Simulation summary

Calculations on Sc2BaS3 (P-3m1, no. 164) with r²SCAN yield an unscreened Drude plasma energy of 4.12 eV, a minimum unscreened plasma energy over polarizations of 3.67 eV, a lowest volume plasmon energy Ep of 2.21 eV, a photon-energy span of the clear window above the plasmon of 0.00 eV, a LSPR quality factor −ε′/ε″ (λ = 633 nm) of 0.95 and a solar absorptivity of the opaque material of 45 %.

With r²SCAN, we obtain for In4RuNiSr2 (Amm2, no. 38) an unscreened Drude plasma energy of 3.77 eV, a minimum unscreened plasma energy over polarizations of 2.56 eV, a lowest volume plasmon energy Ep of 11.70 eV, a LSPR quality factor −ε′/ε″ (λ = 633 nm) of 0.16, a solar absorptivity of the opaque material of 42 % and a visible transmittance T_vis at a film thickness of 10 nm of 36 %.

Calculations on NiCr3Sb4 (P-3m1, no. 164) with r²SCAN yield an unscreened Drude plasma energy of 3.37 eV, a minimum unscreened plasma energy over polarizations of 2.74 eV, a lowest volume plasmon energy Ep of 16.69 eV, a solar absorptivity of the opaque material of 47 %, a visible transmittance T_vis at a film thickness of 10 nm of 25 % and a width of the hyperbolic region of 0.00 eV.

With r²SCAN, we obtain for Cu2Pd3Ba (P6/mmm, no. 191) an unscreened Drude plasma energy of 3.36 eV, a minimum unscreened plasma energy over polarizations of 3.03 eV, a lowest volume plasmon energy Ep of 7.62 eV, a solar absorptivity of the opaque material of 46 %, a visible transmittance T_vis at a film thickness of 10 nm of 21 % and a width of the hyperbolic region of 0.00 eV.

With r²SCAN, we obtain for Pd2RhCa3 (Cmmm, no. 65) an unscreened Drude plasma energy of 4.21 eV, a minimum unscreened plasma energy over polarizations of 3.93 eV, a lowest volume plasmon energy Ep of 9.98 eV, a LSPR quality factor −ε′/ε″ (λ = 633 nm) of 1.0, a solar absorptivity of the opaque material of 32 % and a visible transmittance T_vis at a film thickness of 10 nm of 43 %.

With r²SCAN, we obtain for InZrIr2 (Pmmm, no. 47) an unscreened Drude plasma energy of 5.08 eV, a minimum unscreened plasma energy over polarizations of 2.33 eV, a lowest volume plasmon energy Ep of 14.42 eV, a solar absorptivity of the opaque material of 46 %, a visible transmittance T_vis at a film thickness of 10 nm of 20 % and a width of the hyperbolic region of 0.68 eV.

With r²SCAN, we obtain for GaRhCa (P4/nmm, no. 129) an unscreened Drude plasma energy of 2.34 eV, a minimum unscreened plasma energy over polarizations of 1.23 eV, a lowest volume plasmon energy Ep of 12.00 eV, a LSPR quality factor −ε′/ε″ (λ = 633 nm) of 0.11, a solar absorptivity of the opaque material of 44 % and a visible transmittance T_vis at a film thickness of 10 nm of 31 %.

With r²SCAN, we obtain for In8Ca (I4/mmm, no. 139) an unscreened Drude plasma energy of 5.85 eV, a minimum unscreened plasma energy over polarizations of 5.73 eV, a lowest volume plasmon energy Ep of 11.11 eV, a LSPR quality factor −ε′/ε″ (λ = 633 nm) of 1.7, a solar absorptivity of the opaque material of 15 % and a visible transmittance T_vis at a film thickness of 10 nm of 13 %.

Calculations on Sn2Au2La (P4/nmm, no. 129) with r²SCAN yield an unscreened Drude plasma energy of 4.42 eV, a minimum unscreened plasma energy over polarizations of 3.43 eV, a lowest volume plasmon energy Ep of 11.76 eV, a LSPR quality factor −ε′/ε″ (λ = 633 nm) of 0.09, a solar absorptivity of the opaque material of 41 % and a visible transmittance T_vis at a film thickness of 10 nm of 22 %.

With r²SCAN, we obtain for Nb5Ge3 (I4/mcm) an unscreened Drude plasma energy of 3.72 eV, a minimum unscreened plasma energy over polarizations of 3.66 eV, a lowest volume plasmon energy Ep of 20.47 eV, a solar absorptivity of the opaque material of 43 %, a visible transmittance T_vis at a film thickness of 10 nm of 25 % and a width of the hyperbolic region of 0.00 eV.

Calculations on NbHfC2 (P4/mmm, no. 123) with r²SCAN yield an unscreened Drude plasma energy of 6.22 eV, a minimum unscreened plasma energy over polarizations of 5.98 eV, a lowest volume plasmon energy Ep of 21.95 eV, a solar absorptivity of the opaque material of 47 %, a visible transmittance T_vis at a film thickness of 10 nm of 45 % and a width of the hyperbolic region of 0.00 eV.

Calculations on Al2Th3C2 (I4/mmm, no. 139) with r²SCAN yield an unscreened Drude plasma energy of 2.62 eV, a minimum unscreened plasma energy over polarizations of 2.12 eV, a lowest volume plasmon energy Ep of 14.40 eV, a LSPR quality factor −ε′/ε″ (λ = 633 nm) of 0.03, a solar absorptivity of the opaque material of 45 % and a visible transmittance T_vis at a film thickness of 10 nm of 22 %.